Computed values

When Cu3 In1 La2 (Fmmm) is calculated with r2SCAN, the interband ε2 (3 eV) is 8.3 and the interband ε2 (5 eV) is 6.2.
We ran r2SCAN on Fe4 In9 Sc11 (Cmmm) and found that its field gradient Vzz (Fe) is -1.55 ×10²¹ V/m² and its field gradient's asymmetry (Fe) is 0.46.
We ran r2SCAN on the O 1s core level of beta-tellurium(VI) oxide (reference: IrO2, in space group 136) and found that its binding energy from the valence band top is 528.43 eV, its binding energy shift is -1.57 eV, its initial state part of the shift is -3.19 eV and its screening part of the shift is 1.62 eV.
We ran SevenNet-0 (machine-learned potential) on Ru7 Ti1 (P-6m2) and found that its lowest optical phonon at the zone centre (negative if imaginary) is -26.65 cm⁻¹.
When beta-lead(II) orthovanadate is calculated with r2SCAN, the strongest infrared line is 718 cm-1, the strongest infrared line's intensity is 3093 km/mol, the total infrared intensity is 13093 km/mol and the highest polar longitudinal frequency is 916 cm-1.
When AlZr3N2 (P63/mmc) is calculated with r2SCAN, the resistivity at 300 K of a square wire 8 nm wide in r2SCAN, with any correction for spin-orbit coupling is 83.6 μΩ cm, the Drude lifetime of the electrons at 300 K in r2SCAN, with any correction for spin-orbit coupling is 10.3 fs, the phonon-limited resistivity at 77 K by Ziman's formula in r2SCAN, with any correction for spin-orbit coupling is 6.22 μΩ cm, the plasma energy in r2SCAN is 2.72 eV, the rise of the phonon-limited resistivity with temperature at 300 K in r2SCAN, with any correction for spin-orbit coupling is 0.419 % per K and the ratio of the highest to the lowest resistivity by direction in r2SCAN, with any correction for spin-orbit coupling is 1.14.
When Ce1 Pt1 Si2 (Cmcm) is calculated with r2SCAN, the states at the Fermi level is 0.68 per eV per atom.
When Ga1 Nb1 Pt1 (F-43m) (uniaxial strain ε = -1% along [001]) is calculated with PET-OMAD-S (machine-learned potential), the volume is 18.0 Å³ per atom.
We ran r2SCAN+rVV10 shifted to the HSE06 gap on C19H12ClN3O (P-1) and found that its refractive index at 589 nm (at 24° from c) is 1.58, its refractive index at 589 nm (at 23° from b) is 2.26 and its refractive index at 589 nm (at 36° from a) is 2.50.
We ran B3LYP on Ag2CaSiS4 (Pmn21) and found that its computed smallest direct gap is 3.598 eV and its median energy of the optical transitions is 7.548 eV.
When WMo3Se2S6 (P-6m2) is calculated with r2SCAN+rVV10, the hole mass (in the ab plane) is 0.66 m_e and the hole mass (along c) is 4.1 m_e.
We ran r2SCAN+rVV10 on HfP2S6 (R3) and found that its bulk modulus is 22 GPa.